DFT results

O3-NaCoO2 [R-3m]; r2SCAN+rVV10; crystal density: 5.15 g/cm3; E_hull (compound itself excluded from the hull): -59 meV per atom; E_coh per atom: 4.59 eV/atom